DFT results

1. AgAlSSe [Cc, monoclinic], (010)-oriented surface, AgSe-terminated, with Al beneath: DFT (r2SCAN) E_surf 0.47 J/m2
2. La4Ru [I41/amd, tetragonal], (001)-oriented surface: DFT (r2SCAN) E_surf 0.77 J/m2
3. germanium nitride [Cm, monoclinic], (001)-oriented surface: DFT (r2SCAN) E_surf 0.58 J/m2
4. Mn5O8 [C2/m], (31-1) surface: DFT (r2SCAN) E_surf 0.96 J/m2
5. LiRu4Ta3 [I4/mmm, tetragonal], (114)-oriented surface: DFT (r2SCAN) E_surf 2.74 J/m2
6. InRh12Sb10Se13 [P3, trigonal], (10-10)-oriented surface: r2SCAN+rVV10 E_surf 1.40 J/m2
7. As3Mg3Y [R-3, rhombohedral], (11-26)-oriented surface: DFT (r2SCAN) E_surf 0.81 J/m2
8. dihafnium sulfide [P63/mmc, hexagonal], (10-11)-oriented surface, HfS-terminated, with Hf beneath: DFT (r2SCAN) E_surf 2.02 J/m2
9. Fe2Mg [P63/mmc, hexagonal], (10-10)-oriented surface, 8.3 Å thick: EAM (force field) E_surf 0.91 J/m2
10. Ag4ScY [P4/mmm, tetragonal], (101)-oriented surface, 10.0 Å thick: DFT (r2SCAN) E_surf 1.45 J/m2
11. AlCo2Zr2 [Immm, orthorhombic], (010)-oriented surface, 15.6 Å thick: OFR2 (remark: doubtful: it includes the strain energy of another functional's geometry) E_surf 2.17 J/m2
12. Au4Cd2Sr [I4/mmm, tetragonal], (211)-oriented surface, Au-terminated, with Cd beneath: DFT (r2SCAN) E_surf 0.78 J/m2
13. AlAsSe6Si3 [R3m, rhombohedral], (10-17)-oriented surface: r2SCAN+rVV10 (remark: may be polar) E_surf 0.36 J/m2
14. Ba2CuO8P2 [C2/m, monoclinic], (001)-oriented surface, 19.8 Å thick: hybrid DFT (HSE06) (remark: not the ground state) E_surf 0.33 J/m2
15. CuPt-ordered In0.5Ga0.5P, (10-11)-oriented surface: r2SCAN+rVV10 (remark: may be polar) E_surf 1.07 J/m2
16. BiCuO2 [C2/m, monoclinic], (010)-oriented surface, 3.6 Å thick: DFT-PBEsol E_surf 0.26 J/m2